DFT results

derived from AMSET without the carriers' screening of phonons (r2SCAN's bands fitted to HSE06's, with spin-orbit coupling), and from the phonons' Boltzmann equation (r2SCAN+rVV10) gives Cu₂MgSiS₄ [#31] a figure of merit zT at 600 K and optimal electron doping, with κl scaled from its 300 K value of 0.16.
derived from AMSET without the carriers' screening of phonons (r2SCAN's bands fitted to HSE06's, with spin-orbit coupling), and from the phonons' Boltzmann equation (r2SCAN) predicts that Ag2GaAlSe4 [I-4] has a figure of merit zT at 600 K and optimal electron doping, with κl scaled from its 300 K value of 0.552.
derived from AMSET without the carriers' screening of phonons (r2SCAN's bands fitted to HSE06's, with spin-orbit coupling), and from the phonons' Boltzmann equation (r2SCAN+rVV10) predicts that Ba₄Bi₂Te [#122] (temperature: 300) has a figure of merit zT at 600 K and optimal electron doping, with κl scaled from its 300 K value of 0.35.
derived from AMSET without the carriers' screening of phonons (r2SCAN's bands fitted to HSE06's, with spin-orbit coupling), and from the phonons' Boltzmann equation (r2SCAN) gives Cd₃Te₂S [#156] a figure of merit zT at 600 K and optimal electron doping, with κl scaled from its 300 K value of 0.131.
derived from AMSET without the carriers' screening of phonons (r2SCAN's bands fitted to HSE06's, with spin-orbit coupling), and from the phonons' Boltzmann equation (r2SCAN+rVV10) predicts that AcCoC2 [P41] (temperature: 300) has a figure of merit zT at 600 K and optimal electron doping, with κl scaled from its 300 K value of 0.29.